First-principles data

Compound, Space group, Functional, Result
Zn3CdSTe3, R3m, PET-OMat-S (machine-learned potential), cell volume V (hexagonal axes) 686.7 Å³; number of atoms in the cell 24
TiIrGa, P63/mmc, rSCAN, cell volume V 87.97 Å³; number of atoms in the cell 6
CaTi2SnO6 (calcium titanium tin oxide), Cmc21, r²SCAN, unit cell volume 490.8 Å³; number of formula units Z 4
Ag2ZnAsSeS3, P1, r²SCAN, unit cell volume 183.2 Å³; number of atoms in the cell 8; volume per atom 22.91 Å³
SbS2, C2/m, HSE06+D3(BJ), volume of the conventional unit cell 531.1 Å³; number of atoms in the cell 24
ZnAlBSe4, I-4, LDA+U, volume of the unit cell 290.3 Å³; number of formula units Z 2
Cu2HgSnTeSe3, Cm, r²SCAN, conventional cell volume (Z = 2) 416.5 Å³
intermetallic Co11Pd3, P3m1, EAM (force field), volume of the unit cell (14 atoms) 169.0 Å³; volume per atom 12.07 Å³